First-principles data

Formula & Symmetry & Functional & Result \\
\hline
WScC$_2$ & P6$_3$/mmc & r²SCAN & field gradient Vzz (C) 0.33 ×10²¹ V/m²; field gradient's asymmetry (C) 0.00 \\
In$_4$Au$_5$Ge & P1 & r²SCAN & field gradient Vzz (Ge) 3.27 ×10²¹ V/m²; field gradient's asymmetry (Ge) 0.44; quadrupole coupling size (Ge) 15.5 MHz; highest NQR line (Ge) 2.55 MHz \\
NpPbTlCl$_6$ & P$\bar{3}$1c & r2SCAN+U & field gradient Vzz (Tl) 1.40 ×10²¹ V/m²; field gradient's asymmetry (Tl) 0.00; field gradient Vzz (Pb) 3.62 ×10²¹ V/m²; field gradient's asymmetry (Pb) 0.00; field gradient Vzz (Cl) -4.80 ×10²¹ V/m²; field gradient's asymmetry (Cl) 0.51 \\
Y$_6$Si$_2$BiSe$_3$ & C2/m & r2SCAN+rVV10 & field gradient Vzz (Si) 0.31 ×10²¹ V/m²; field gradient's asymmetry (Si) 0.63; field gradient Vzz (Bi) 3.60 ×10²¹ V/m²; field gradient's asymmetry (Bi) 0.06; quadrupole coupling size (Bi) 36.8 MHz; highest NQR line (Bi) 6.13 MHz \\
Ba2PdCu & R3m & r2SCAN+rVV10 & field gradient Vzz (Pd) 9.42 ×10²¹ V/m²; field gradient's asymmetry (Pd) 0.00; quadrupole coupling size (Pd) 150 MHz; highest NQR line (Pd) 45.1 MHz; field gradient Vzz (Cu) 6.70 ×10²¹ V/m²; field gradient's asymmetry (Cu) 0.00 \\
Sc2ZnAl2 & P4/mbm & r²SCAN & field gradient Vzz (Sc) -3.26 ×10²¹ V/m²; field gradient's asymmetry (Sc) 0.28; quadrupole coupling size (Sc) 17.3 MHz; highest NQR line (Sc) 3.68 MHz; field gradient Vzz (Zn) -0.05 ×10²¹ V/m²; field gradient's asymmetry (Zn) 0.00 \\
In$_2$RuY$_4$ & C2/m & r²SCAN & field gradient Vzz (Ru) -11.5 ×10²¹ V/m²; field gradient's asymmetry (Ru) 0.45; quadrupole coupling size (Ru) 128 MHz; highest NQR line (Ru) 36.9 MHz; field gradient Vzz (In) 11.0 ×10²¹ V/m²; field gradient's asymmetry (In) 0.36 \\
Sn$_2$Au$_{15}$Ca$_2$ & R$\bar{3}$m & r²SCAN & field gradient Vzz (Ca) 1.95 ×10²¹ V/m²; field gradient's asymmetry (Ca) 0.00; quadrupole coupling size (Ca) 1.93 MHz; highest NQR line (Ca) 0.413 MHz; field gradient Vzz (Sn) -16.3 ×10²¹ V/m²; field gradient's asymmetry (Sn) 0.00 \\
CrTi$_2$B$_2$ & P4/mbm & r²SCAN & field gradient Vzz (Ti) -1.82 ×10²¹ V/m²; field gradient's asymmetry (Ti) 0.62; quadrupole coupling size (Ti) 10.9 MHz; highest NQR line (Ti) 2.23 MHz; field gradient Vzz (Cr) 4.40 ×10²¹ V/m²; field gradient's asymmetry (Cr) 0.00 \\
Zn$_2$Pt$_2$ZrSr & P$\bar{3}$m1 & r²SCAN & field gradient Vzz (Sr) -6.73 ×10²¹ V/m²; field gradient's asymmetry (Sr) 0.00; quadrupole coupling size (Sr) 49.7 MHz; highest NQR line (Sr) 8.28 MHz; field gradient Vzz (Zr) 0.62 ×10²¹ V/m²; field gradient's asymmetry (Zr) 0.00 \\
AlSrLiSb$_2$ & P3m1 & r2SCAN+rVV10 & field gradient Vzz (Li) 0.083 ×10²¹ V/m²; field gradient's asymmetry (Li) 0.00; quadrupole coupling size (Li) 0.081 MHz; highest NQR line (Li) 0.040 MHz; field gradient Vzz (Sr) -0.26 ×10²¹ V/m²; field gradient's asymmetry (Sr) 0.00 \\
WNi2RhPt & P21/m & r²SCAN & field gradient Vzz (W) -2.70 ×10²¹ V/m²; field gradient Vzz (Rh) -2.45 ×10²¹ V/m² \\
euclase (BeAlSiO$_5$H) & - & r²SCAN & field gradient Vzz (Si) -0.76 ×10²¹ V/m²; field gradient's asymmetry (Si) 0.80 \\
CsPbFe2Cl8 & P-1 & r2SCAN+U+rVV10 & field gradient Vzz (Cs) 7.17 ×10²¹ V/m²; field gradient's asymmetry (Cs) 0.85; quadrupole coupling size (Cs) 0.595 MHz; highest NQR line (Cs) 0.118 MHz; field gradient Vzz (Pb) 8.00 ×10²¹ V/m²; field gradient's asymmetry (Pb) 0.94 \\
Ta$_3$Mg$_5$N$_8$ & R$\bar{3}$m & r²SCAN & field gradient Vzz (Ta) 11.5 ×10²¹ V/m²; field gradient's asymmetry (Ta) 0.05; quadrupole coupling size (Ta) 878 MHz; highest NQR line (Ta) 188 MHz \\
Bi$_5$Sr$_8$Te & I$\bar{4}$ & r2SCAN+rVV10 & field gradient Vzz (Te) 5.33 ×10²¹ V/m²; field gradient's asymmetry (Te) 0.00 \\